At the RPA+ on HSE06's orbitals level, N(i) migration in ordered zinc-blende Si0.5Ge0.5 (1- charge state) (remark: The program warned of gap_may_close) shows a migration barrier (in all three dimensions) of 1.14 eV. At the r2SCAN+rVV10 level, CrSn3Se6 (R3, No. 146) shows a mean Bader charge (Cr) of 1.24 e, a mean Bader charge (Sn) of 1.13 e and a mean Bader charge (Se) of -0.77 e. According to HSE06 hybrid DFT, Ba2La2Si4O13 (P-1, No. 2) has a calculated band gap of 6.91 eV. At the r2SCAN with HSE06 band edges level, P on S's site in CaCu2S2 (P-3m1) shows a transition level above valence band (0/-1) of 0.18 eV and a transition level below conduction band (0/-1) of 2.24 eV. At the r2SCAN meta-GGA level, YAgAu (Cmcm, No. 63) shows a states at the Fermi level per eV per atom of its element (Y 4d) of 0.60, a states at the Fermi level per eV per atom of its element (Ag 4d) of 0.022 and a states at the Fermi level per eV per atom of its element (Au 5d) of 0.033. According to r2SCAN meta-GGA, Hf6NiSn2 (P-62m, No. 189) has an elastic constant (C11) of 219 GPa, an elastic constant (C12) of 76.2 GPa, an elastic constant (C13) of 103 GPa, an elastic constant (C33) of 165 GPa and an elastic constant (C44) of 93.0 GPa. At the r2SCAN+rVV10 with HSE06 band edges level, cubic K2Pt(111) on top of trigonal CaMg2Bi2(0001) shows a valence offset (film less substrate) of -1.57 eV and a conduction offset (film less substrate) of -0.31 eV. According to SevenNet-l3i5 (machine-learned potential), Ruddlesden-Popper Ba2RuO4 has a lowest optical phonon at the zone centre (negative if imaginary) of 85.25 cm⁻¹. At the r2SCAN+U level, Co2(AsO4)(OH) (Pnnm) shows a gap slope with pressure of -6.8 meV/GPa, a calculated gap slope with log volume of 0.60 eV, a calculated least direct gap slope with log volume of 0.60 eV, a log moment slope with log volume of 0.01 and a hydrostatic bulk modulus of 88.0 GPa. At the r2SCAN+rVV10 level, a (10-1)-oriented surface of AuCrTe4 (P2/m, No. 10) (a half layer of Cr termination above Te) shows a moment within spheres of topmost atoms (Cr) of 3.03 μB. At the r2SCAN meta-GGA level, KLi6RhO6 (R-3m, No. 166) shows a wavelength (dip in reflectance) of 450 nm and a reflectance (dip in reflectance) of 6 %. According to r2SCAN meta-GGA, RbCu2(SO4)2(OH)·H2O (Cm, No. 8) has a mean electron mass of 37.00 m_e. At the r2SCAN+rVV10 level, Ba2Sn2Sb2As (C2/m) shows a colour CIELAB (L*) of 71, a colour CIELAB (a*) of 0.00, a colour CIELAB (b*) of -8 and a colour CIELAB (C*) of 8. According to r2SCAN+rVV10, melt-quenched amorphous gallium-germanium-tellurium-selenium (18 at.% Ga, 35 at.% Ge, 26 at.% Te and 21 at.% Se) (remark: a learned potential made the glass; its conductivities tend to be high) has a Cahill-Pohl minimum thermal conductivity at 300 K of 0.36 W/(m K), a Cahill-Pohl minimum thermal conductivity at high temperature of 0.37 W/(m K), a longitudinal speed of sound of 2.95 km/s and a transverse speed of sound of 1.64 km/s. At the r2SCAN+rVV10 level, Fm-3m LaBi(100) on P2/c MgWO4(010) shows a shortest distance across of 2.71 Å and an interface dipole of 0.37 eV. At the HISS level, WRuNi2 (P4/mmm, No. 123) shows a lowest optical phonon at the zone centre (negative if imaginary) of 124.2 cm⁻¹. According to r2SCAN+rVV10 with HSE06 band edges, As vacancy in Sb4As2Se3 (C2/m) (remark: further charges may be stable) has a transition level above valence band (+1/0) of 0.07 eV and a transition level below conduction band (+1/0) of 0.00 eV. According to r2SCAN meta-GGA, Ti3RhP2 (P-4m2, No. 115) has an interband ε2 (0.5 eV) of 68, an interband ε2 (0.75 eV) of 46, an interband ε2 (1 eV) of 43, an interband ε2 (1.25 eV) of 41, an interband ε2 (1.5 eV) of 30 and an interband ε2 (2 eV) of 24. At the r2SCAN+rVV10 shifted to the HSE06 gap level, Tl3La3NpS8 (R-3m, No. 166) shows a refractive index at long wavelengths of 2.40, an electronic permittivity of 5.77, a refractive index at 589 nm of 2.56, a birefringence at long wavelengths of 0.044, a birefringence at 589 nm of 0.063 and an onset of direct absorption at 1 per μm of 2.99 eV. At the r2SCAN+rVV10 with HSE06 band edges level, Na vacancy in RbNaS (P4/nmm) (remark: further charges may be stable) shows a transition level above valence band (0/-1) of 0.99 eV and a transition level below conduction band (0/-1) of 2.48 eV. According to r2SCAN meta-GGA, MnCu5 (Cmmm, No. 65) has an energy of formation of -0.01 eV/atom. According to r2SCAN meta-GGA, Ti2IrAu (P4/mmm, No. 123) has an interband ε2 (3 eV) of 17 and an interband ε2 (5 eV) of 13. At the EAM (force field) level, TiNiCo2 (P4/mmm) (at 7.5 GPa) shows a volume of 11.9 Å³/atom. According to r2SCAN+SOC, CaCuAs (P6_3/mmc, No. 194) (remark: The undoped crystal's own electrons and holes change the coefficient by 10 μV/K or more up to 10¹⁹ per cm³ at 300 K, up to 10¹⁹ at 600 K and up to 10²⁰ at 900 K, and the second set's often at heavier doping and lower temperature too. Those values hang on the gap, and on giving electrons and holes the same relaxation time. r2SCAN usually makes a gap too narrow. HSE06 gives these bands a gap of 0.48 eV) has a undoped conductivity over relaxation time (a, 300 K) of 0.74 ×10¹⁸ per Ω m s, a undoped conductivity over relaxation time (a, 600 K) of 4.3 ×10¹⁸ per Ω m s, a undoped conductivity over relaxation time (a, 900 K) of 11 ×10¹⁸ per Ω m s, a undoped conductivity over relaxation time (c, 300 K) of 0.26 ×10¹⁸ per Ω m s, a undoped conductivity over relaxation time (c, 600 K) of 1.5 ×10¹⁸ per Ω m s and a undoped conductivity over relaxation time (c, 900 K) of 3.6 ×10¹⁸ per Ω m s. According to r2SCAN with hybrid band edges, a film of a-Ga0.8Si0.2O1.6 on 4H-SiC (remark: a learned potential made the glass) has a hole barrier of 2.963 eV. According to mBEEF, neutral antisite Sc on the Ni sublattice (ScNi) in ScZrNi2 (Fm-3m, No. 225) (32-site supercell, all Δμ = 0 relative to the elemental phases) (remark: doubtful: it includes the strain energy of another functional's geometry) has a defect formation energy of 2.56 eV. According to r2SCAN meta-GGA, a neutral vacant B site (VB) in Cr2B (Fddd, No. 70) (B-rich conditions) has a defect formation energy of 2.69 eV. At the r2SCAN meta-GGA level, Pt5Cu2In (Pbam) shows a colour CIELAB (L*) of 85, a colour CIELAB (a*) of 0.00, a colour CIELAB (b*) of 5 and a colour CIELAB (C*) of 5. At the r2SCAN meta-GGA level, TmRhAl (Pnma) (remark: metallic, and in good metals electrons carry most of the heat) shows a bulk over shear modulus of 3.13, a longitudinal sound speed of 4.39 km/s, a transverse sound speed of 2.08 km/s, a mean sound speed of 2.34 km/s, a Debye temperature of 264 K and a minimum lattice thermal conductivity of 0.68 W/(m K). According to r2SCAN meta-GGA, Ti4Nb5In2 (C2/m, No. 12) has a states at the Fermi level per eV per atom of its element (Ti 3d) of 1.03, a states at the Fermi level per eV per atom of its element (Nb 4d) of 0.76, a states at the Fermi level per eV per atom of its element (In 5s) of 0.024 and a states at the Fermi level per eV per atom of its element (In 5p) of 0.36. At the r2SCAN meta-GGA level, Sc2Rh5SnGe2 (P4/mbm, No. 127) shows an energy of formation of -0.82 eV/atom. At the r2SCAN+rVV10 with HSE06 band edges level, P63/mmc Pr(0001) on P-3m1 BaMg2Sb2(0001) (remark: this method failed a lab check: a barrier's change between two metals on one substrate; 4f levels left out) shows an electron barrier of 0.27 eV and a hole barrier of 0.90 eV.